DFT results

Mn₅Fe [P6̄2m, no. 189]; r2SCAN; D_calc: 8.877 g/cm³; mean nearest-neighbour distance: 2.426 Å; a-axis length: 4.255 Å; c: 3.942 Å; average distance from the Fe site to its 12 nearest neighbors: 2.441 Å
LiVF₃ [R3c, no. 161]; r2SCAN+U; D_calc: 3.51 g/cm³; energy above the convex hull of competing phases: 23 meV atom⁻¹
Tb₆CoTe₂ [Pmc2₁, no. 26]; r2SCAN+rVV10; D_calc: 8.92 g/cm³; energy above the convex hull of competing phases: 3 meV atom⁻¹; total density of states (TDOS) at E_F: 0.68 per eV per atom
BaBiCr₂O₈ [C2/m, no. 12]; r2SCAN+U; D_calc: 4.51 g/cm³
AlSiO3 [P-31m]; r2SCAN; D_calc: 3.19 g/cm³; energy above the convex hull of competing phases: 82 meV atom⁻¹; cohesive energy (E_coh): 6.29 eV atom⁻¹
Y₂MnFeO₆ [P2₁/c, no. 14]; r2SCAN+U; D_calc: 5.64 g/cm³; energy above the convex hull of competing phases: 8 meV atom⁻¹
Sr2Pd3AgIn4 [P-4m2]; r2SCAN; D_calc: 7.36 g/cm³
Cs2MoBr5 [P4/mmm]; HSE06 (remark: not the ground state); D_calc: 3.849 g/cm³; mean nearest-neighbour distance: 2.909 Å; a-axis length: 7.906 Å; c: 5.254 Å; average Br-site bond length (first coordination sphere): 2.604 Å
Sr2VO4 [P21/c]; r2SCAN+U; D_calc: 4.54 g/cm³
La3SiSb [Cmmm]; r2SCAN+rVV10; D_calc: 6.12 g/cm³; energy above the convex hull of competing phases: 36 meV atom⁻¹; cohesive energy (E_coh): 5.04 eV atom⁻¹; total density of states (TDOS) at E_F: 0.45 per eV per atom
FeCo₄Pd₅ [Pmmm, no. 47]; PBEsol; D_calc: 10.70 g/cm³; mean nearest-neighbour distance: 2.612 Å; a-axis length: 2.632 Å; unit-cell parameter b: 3.686 Å; c: 13.17 Å; avg. distance from Pd to its 12 NNs: 2.624 Å
Se₇₇Ge₂₃ glass; r2SCAN+rVV10 (remark: a learned potential made the glass); material density: 4.179 g/cm³; Young's modulus E: 13.797 GPa; mean coordination: 2.460; mean nearest-neighbour bond distance: 2.375 Å; E_form: -0.125 eV atom⁻¹
MgHg₂CdS₄ [I4̄2m, no. 121]; r2SCAN; D_calc: 5.54 g/cm³; energy above the convex hull of competing phases: 29 meV atom⁻¹; cohesive energy (E_coh): 2.65 eV atom⁻¹
Y2InGa2P5 [I4mm]; r2SCAN; D_calc: 4.785 g/cm³; mean nearest-neighbour distance: 2.564 Å; a-axis length: 3.907 Å; c: 26.70 Å; average P-site bond length (first coordination sphere): 2.711 Å
Mo₂Co [I4/mcm, no. 140]; r2SCAN; D_calc: 10.04 g/cm³; mean nearest-neighbour distance: 2.478 Å; a-axis length: 5.903 Å; c: 4.762 Å; average distance from the Mo site to its 15 nearest neighbors: 2.872 Å
GeSi₂O₆ [P2₁2₁2₁, no. 19]; r2SCAN; D_calc: 2.88 g/cm³; energy above the convex hull of competing phases: 32 meV atom⁻¹; cohesive energy (E_coh): 5.95 eV atom⁻¹
In₂AlAs₃ [Cm, no. 8]; PBEsol; D_calc: 6.120 g/cm³; mean nearest-neighbour distance: 2.621 Å; a-axis length: 5.562 Å; unit-cell parameter b: 5.557 Å; c: 8.451 Å; lattice parameter β (conventional cell): 90.07 deg
DyAgSe₂ [I4₁md, no. 109]; r2SCAN+rVV10; D_calc: 7.39 g/cm³; energy above the convex hull of competing phases: 39 meV atom⁻¹ [expt.: density = 7.29 g/cm³ (tetragonal, AgYbS2 type, X-ray)]
InTe [Pnnm]; r2SCAN+rVV10; D_calc: 6.38 g/cm³; cohesive energy (E_coh): 2.97 eV atom⁻¹ [expt.: InTe (tetragonal, I4/mcm): density = 6.29 g/cm³]
InAu₂ZnAl [P3m1, no. 156]; r2SCAN; D_calc: 10.37 g/cm³; mean nearest-neighbour distance: 2.597 Å; a-axis length: 4.424 Å; c: 5.680 Å; average distance from the In site to its 12 nearest neighbors: 3.012 Å
La₈InBi₅ [I4̄, no. 82]; r2SCAN; D_calc: 7.75 g/cm³; energy above the convex hull of competing phases: 26 meV atom⁻¹; cohesive energy (E_coh): 4.26 eV atom⁻¹; total density of states (TDOS) at E_F: 0.74 per eV per atom
La₂CoC [Immm, no. 71]; r2SCAN; D_calc: 5.85 g/cm³; energy above the convex hull of competing phases: 5 meV atom⁻¹; cohesive energy (E_coh): 5.24 eV atom⁻¹; total density of states (TDOS) at E_F: 0.77 per eV per atom
Cs₄U₃Si₄O₁₇ [Cm, no. 8]; r2SCAN+U; D_calc: 5.39 g/cm³
Co₀.₂₆₇Al₀.₇₃₃P [F4̄3m, no. 216], randomly substituted solid solution; r2SCAN; D_calc: 2.91 g/cm³